{"compound": "Li2Fe4S7", "space_group": "P1", "system": "compare: mixture", "method": "DFT-PBEsol", "E_g (PBEsol) [eV]": 0.00}
{"compound": "Th2Se5", "space_group": "Pbcn", "method": "DFT-r2SCAN", "ε(0)": 56.7}
{"compound": "Ba3HfSnO7", "space_group": "I4mm", "method": "MACE-MPA-0 (machine-learned potential)", "lowest zone-center optical phonon frequency (negative if imaginary) [1/cm]": 63.07}
{"compound": "NaRaBi", "space_group": "P-62m", "method": "r2SCAN+rVV10", "theoretical density [g/cc]": 6.53, "formation energy ΔE_cp relative to the most competing phases [meV per atom]": -70, "E_coh [eV per atom]": 2.67}